Computed values

At the r2SCAN+rVV10 level, a Ba<sub>3</sub>P<sub>2</sub>O(110) slab [Pbam] (Ba-terminated, with Ba and P beneath, from the bulk band edges) shows a conduction band minimum below the vacuum level of 1.12 eV. According to DFT-r2SCAN, the (010) face of Y<sub>2</sub>O<sub>2</sub>(O<sub>2</sub>) [C2/m] (YO<sub>2</sub>-terminated, with YO<sub>2</sub> beneath, from the bulk band edges) has a conduction band minimum below the vacuum level of 0.44 eV. At the DFT-HSE06 level, an orthorhombic neodymium orthoferrite(100) slab (terminated by 2 O, with Nd beneath, from the bulk band edges) (remark: 4f levels left out) shows a conduction band minimum below the vacuum level of 3.13 eV. According to DFT-HSE06, the (001) surface of Tb3Si2S8I [C2/c] (ending in Si over S, from the bulk band edges) (remark: 4f levels left out) has a conduction band minimum below the vacuum level of 3.76 eV. At the HSE12 level, an atomically thin sheet of GaTeSiAs (remark: doubtful) shows a conduction band minimum below the vacuum level of 3.84 eV. According to DFT-HSE06, the (11-20) surface of Cu3NbSeS3 [R3m] (ending in half a plane of Cu2S2 over CuNbSeS, from the bulk band edges) has a conduction band minimum below the vacuum level of 2.99 eV. At the AM05 level, a ScInS<sub>2</sub>(11-20) slab [P6<sub>3</sub>/mmc] (t<sub>film</sub> = 9.2 Å) shows a conduction band minimum below the vacuum level of 2.87 eV. According to r2SCAN+U, a MgFeCrO<sub>4</sub>(001) slab [Imma] (terminated by half a layer of Mg, with Cr<sub>2</sub>O<sub>4</sub> beneath, from the bulk band edges) has a conduction band minimum below the vacuum level of 3.35 eV. At the DFT-HSE06 level, a GdY<sub>15</sub>O<sub>24</sub>(110) slab [C2] (YO<sub>3</sub>-terminated, with 2 Y beneath, from the bulk band edges) shows a conduction band minimum below the vacuum level of 0.21 eV. According to DFT-HSE06, the (001) surface of Fe3Al2Si3 [P-1] (ending in Si over Fe, from the bulk band edges) has a conduction band minimum below the vacuum level of 3.38 eV. According to DFT-r2SCAN, a strontium zinc tantalate(10-11) slab [P-3m1] (terminated by half a layer of ZnO<sub>2</sub>, with SrO beneath, from the bulk band edges) has a conduction band minimum below the vacuum level of 1.99 eV. According to DFT-HSE06, a Ba<sub>3</sub>SrO<sub>4</sub>(201) slab [Cmmm] (Ba<sub>3</sub>SrO<sub>4</sub>-terminated, with Ba<sub>3</sub>SrO<sub>4</sub> beneath, from the bulk band edges) has a conduction band minimum below the vacuum level of 0.53 eV.